r2SCAN+U predicts that triclinic calcium manganese pyrophosphate in P-1, no. 2 has a r.m.s. amplitude of vibration of calcium parallel to the a axis at 298 K of 0.112 Å, a b-axis RMS displacement of Ca at 298 K of 0.086 Å, an rms thermal displacement of Ca atoms parallel to c at 298 K of 0.098 Å, a r.m.s. amplitude of vibration of manganese parallel to the a axis at 298 K of 0.086 Å, a b-axis RMS displacement of Mn at 298 K of 0.090 Å and an rms thermal displacement of Mn atoms parallel to c at 298 K of 0.082 Å.

r2SCAN+U gives rhombohedral TiNiCa2O6 in R-3, no. 148 an rms thermal displacement of Ca atoms parallel to c at 298 K of 0.101 Å, a u_rms,⊥c(Ca, 298 K) of 0.082 Å, an rms thermal displacement of Ni atoms parallel to c at 298 K of 0.049 Å, a u_rms,⊥c(Ni, 298 K) of 0.048 Å, an rms thermal displacement of Ti atoms parallel to c at 298 K of 0.061 Å and a u_rms,⊥c(Ti, 298 K) of 0.061 Å.